PBEsol, harmonic run on NaCl-type BaO finished: ratio of the lowest phonon gap's upper edge to its lower (1 if there is no gap) by PBEsol = 1, zero-point energy by PBEsol = 28.5 meV per atom, vibrational entropy at 298 K by PBEsol = 74.2 J/(mol K) [measured: standard entropy 70 J/(mol K) (cubic)]
DFT (r2SCAN) run on Zn5RhNi4 in P4/mmm finished: energy above hull = 9 meV/atom, cohesive energy = 3.43 eV/atom, states at Fermi level = 0.38 per eV per atom, unenhanced Sommerfeld coefficient = 8.9 mJ/(mol K²), density = 9.26 g/cm³
PBEsol+DMFT run on GaPtMo in Cmmm, uniaxial strain ε = -1% along [100] finished: electronic heat capacity coefficient γ = 3.903 mJ/(mol K²)
r2SCAN, harmonic, at constant volume run on InEu3O in Pm-3m finished: harmonic heat capacity at 298 K by r2SCAN = 120.0 J/(mol K)
DFT (r2SCAN) run on In2IrLa3 in Cmmm finished: energy above hull = 97 meV/atom, cohesive energy = 4.58 eV/atom, states at Fermi level = 0.94 per eV per atom, unenhanced Sommerfeld coefficient = 13.20 mJ/(mol K²), density = 7.55 g/cm³, formation energy with spin-orbit coupling = -0.619 eV/atom
DFT (PBEsol) run on CoAs2 in P21/c finished: lowest optical phonon at the zone centre (negative if imaginary) = 100.6 cm⁻¹, mean linear thermal expansion coefficient at 300 K = 7.774 10⁻⁶/K, mean Grüneisen parameter at 300 K = 1.385, heat capacity at constant pressure at 300 K = 68.40 J/(mol K), entropy at 298.15 K = 78.15 J/(mol K) [measured: standard entropy 92.9 J/(mol K) (298 K)]
DFT (r2SCAN) run on InRhSr2N in P4/mmm finished: energy above hull = 111 meV/atom, cohesive energy = 3.78 eV/atom, states at Fermi level = 0.65 per eV per atom, unenhanced Sommerfeld coefficient = 7.70 mJ/(mol K²), density = 5.80 g/cm³
DFT (r2SCAN) run on TaCu6O8 in I422 finished: energy above hull = 124 meV/atom, cohesive energy = 4.77 eV/atom, states at Fermi level = 0.31 per eV per atom, unenhanced Sommerfeld coefficient = 10.9 mJ/(mol K²), density = 6.02 g/cm³, formation energy with spin-orbit coupling = -1.162 eV/atom
DFT (r2SCAN) run on Li9Ge4 in Cmcm finished: energy above hull = 11 meV/atom, cohesive energy = 2.66 eV/atom, states at Fermi level = 0.19 per eV per atom, unenhanced Sommerfeld coefficient = 5.9 mJ/(mol K²), density = 2.91 g/cm³ [measured: density 2.62 g/cm³ (directly measured, not X-ray density)]
DFT (r2SCAN) run on Zn3Rh4V in R-3m finished: energy above hull = 2 meV/atom, cohesive energy = 4.37 eV/atom, states at Fermi level = 0.40 per eV per atom, unenhanced Sommerfeld coefficient = 7.60 mJ/(mol K²), density = 10.27 g/cm³
DFT (r2SCAN) run on BaNi5Ge2 in Immm finished: energy above hull = 161 meV/atom, cohesive energy = 4.30 eV/atom, states at Fermi level = 0.63 per eV per atom, unenhanced Sommerfeld coefficient = 11.76 mJ/(mol K²), density = 7.74 g/cm³
DFT (r2SCAN) run on Al2Fe6Y3 in Im-3m finished: energy above hull = 78 meV/atom, cohesive energy = 4.43 eV/atom, states at Fermi level = 0.64 per eV per atom, unenhanced Sommerfeld coefficient = 16.5 mJ/(mol K²), density = 5.83 g/cm³
DFT (r2SCAN) run on GaIrTh in P-62m finished: vibrational entropy (50 K) = 19.2 J/(mol K), vibrational entropy (100 K) = 53.1 J/(mol K), vibrational entropy (200 K) = 98.7 J/(mol K), vibrational entropy (298 K) = 127.5 J/(mol K), vibrational entropy (600 K) = 179.1 J/(mol K), vibrational entropy (1000 K) = 217.2 J/(mol K)
DFT (r2SCAN) run on VMo2 in Cmcm finished: energy above hull = 13 meV/atom, cohesive energy = 5.43 eV/atom, states at Fermi level = 0.47 per eV per atom, unenhanced Sommerfeld coefficient = 3.30 mJ/(mol K²), density = 9.09 g/cm³
PBEsol+DMFT run on Ir2Ti(010) in Cmmm, 11.8 Å slab finished: electronic heat capacity coefficient γ = 5.094 mJ/(mol K²)
PBEsol+DMFT run on Co5NiCu in I4mm finished: electronic heat capacity coefficient γ = 98.84 mJ/(mol K²)
PBEsol+DMFT run on HfNb11 in Cmmm, (010) surface, 7.0 Å film finished: electronic heat capacity coefficient γ = 42.12 mJ/(mol K²)
DFT (r2SCAN) run on Au5Hf3 in P4/mmm finished: energy above hull = 35 meV/atom, cohesive energy = 5.09 eV/atom, states at Fermi level = 0.45 per eV per atom, unenhanced Sommerfeld coefficient = 8.56 mJ/(mol K²), density = 16.93 g/cm³, formation energy with spin-orbit coupling = -0.599 eV/atom
PET-OMAD, anharmonic (SCPH), at 300 K, on a structure that the potential relaxed and DFT didn't run on Zr2HfC2 in C2/m, temperature: 300 finished: volume at 300 K by SCPH in a learned potential = 15.24 Å³ per atom, vibrational entropy at 300 K by SCPH in a learned potential = 109.0 J/(mol K)
DFT (r2SCAN) run on AuZr6Sb2 in P-62m finished: energy above hull = 0.0 meV/atom, cohesive energy = 5.41 eV/atom, states at Fermi level = 0.61 per eV per atom, unenhanced Sommerfeld coefficient = 12.96 mJ/(mol K²), density = 8.17 g/cm³, formation energy with spin-orbit coupling = -0.690 eV/atom
DFT (r2SCAN) run on Sc8N5 in R-3m finished: isochoric heat capacity (50 K) = 18 J/(mol K), isochoric heat capacity (100 K) = 90 J/(mol K), isochoric heat capacity (200 K) = 205 J/(mol K), isochoric heat capacity (298 K) = 259 J/(mol K), isochoric heat capacity (600 K) = 306 J/(mol K), isochoric heat capacity (1000 K) = 317 J/(mol K)
DFT (r2SCAN) run on Al2Ca2O5 in Fmmm finished: vibrational entropy (50 K) = 4.5 J/(mol K), vibrational entropy (100 K) = 26.1 J/(mol K), vibrational entropy (200 K) = 85.5 J/(mol K), vibrational entropy (298 K) = 143.1 J/(mol K), vibrational entropy (600 K) = 273.6 J/(mol K), vibrational entropy (1000 K) = 381.6 J/(mol K)
PBEsol+DMFT run on AlV in Cmmm finished: electronic heat capacity coefficient γ = 3.994 mJ/(mol K²)
PBEsol+DMFT run on Fe3B2 in P4/mbm finished: electronic heat capacity coefficient γ = 81.15 mJ/(mol K²)